Computed values

With DFT (PBE), we obtain for antifluorite potassium hexachloroplatinate(IV) a volume of the unit cell of 1003 Å³, a number of atoms in the cell of 36 and a volume per atom of 27.87 Å³.
With PBE+U, we obtain for EuYIr2As4 (space group Immm) a volume of the unit cell of 639.7 Å³ and a number of formula units Z of 4.
Calculations on Mg₂AuZn₃ (space group R3̄m) with BLYP yield a volume of the unit cell (hexagonal axes) of 316.4 Å³ and a number of formula units Z of 3.
Calculations on LiMn₃P₂ (space group P4̄m2) with DFT (r2SCAN) yield a volume of the unit cell of 93.30 Å³ and a number of formula units Z of 1.